Simulation summary

r²SCAN gives Cu9(PO4)8 (space group P-1) a computed total gap width in the non-metallic spin channel of 0.79 eV.